Simulation summary

compound, method, remark, result
PtCoO₂(112̄0) (R3̄m)/TiC(100) (Fm3̄m) stack, r²SCAN+rVV10, -, work of separation 1.91 J/m²; shortest distance across 1.97 Å; contact potential 0.191 eV
Pt₂B(0001) (P6₃/mmc)/Au(111) (Fm3̄m) stack, r²SCAN+rVV10, -, work of separation 3.23 J/m²; shortest distance across 2.89 Å; contact potential 0.175 eV
"Sr₃BiN(100) (Pm3̄m)/ZrS₃(001) (P2₁/m) stack, fit 2", r²SCAN+rVV10, -, work of separation 0.733 J/m²; shortest distance across 3.05 Å; interface dipole -2.61 eV
"Pt(100) (Fm3̄m)/BaZrO₃(100) (Pm3̄m) stack, fit 2", r²SCAN+rVV10, this method failed a lab check: work of separation, work of separation 1.65 J/m²
YZn(111) (Pm3̄m)/SmSI(0001) (R3̄m) stack, r²SCAN+rVV10, this method failed a lab check: work of separation, work of separation 0.46 J/m²
Ga₂O₃(100) (C2/m)/Si₃N₄(101̄0) (P31c) stack, r²SCAN+rVV10, -, work of separation 1.69 J/m²; shortest distance across 1.64 Å; interface dipole 0.198 eV
NiSb₂(110) (Pnnm)/BaSrTi₂O₆(110) (I4mm) [perovskite (100)] stack, r²SCAN+rVV10, this method failed a lab check: work of separation, work of separation 1.02 J/m²
Fdd2 Sr3As4(010) on P63/mmc MoTe2(0001), r²SCAN+rVV10, -, work of separation 0.443 J/m²; shortest distance across 3.31 Å; interface dipole -0.822 eV
GaS(0001) (P6₃/mmc)/Ca₂ZnN₂(001) (I4/mmm) stack, r²SCAN+rVV10, -, work of separation 0.45 J/m²; shortest distance across 3.06 Å; interface dipole 1.88 eV
F-43m GaP(110) on Cc Cu2SnS3(010), r²SCAN+rVV10, -, work of separation 1.73 J/m²; shortest distance across 2.23 Å; interface dipole -0.391 eV
Pnnm PtGe2(101) on Fm-3m CoSi2(111), r²SCAN+rVV10, -, work of separation 2.46 J/m²; shortest distance across 2.37 Å
CuTe(001) (Pmmn)/MoO₃(100) (Pnma) stack, r²SCAN+rVV10, this method failed a lab check: work of separation, work of separation 0.30 J/m²
YbSi₂(112̄1) (P6/mmm)/BAs(110) (F4̄3m) stack, r²SCAN+rVV10, this method failed a lab check: work of separation, work of separation 2.24 J/m²
Pm-3m SrTiO3(100) on Pm-3m SrMnO3(100), r²SCAN+rVV10, -, work of separation 3.47 J/m²; shortest distance across 1.89 Å; interface dipole -3.80 eV
Nb(100) (Im3̄m)/Ba₄As₂O(001) (I4/mmm) stack, r²SCAN+rVV10, this method failed a lab check: work of separation, work of separation 1.38 J/m²
Zn₂SnO₄(010) (Imma) [spinel (110)]/GaSb(110) (F4̄3m) stack, r²SCAN+rVV10, -, work of separation 1.56 J/m²; shortest distance across 1.86 Å; interface dipole -0.40 eV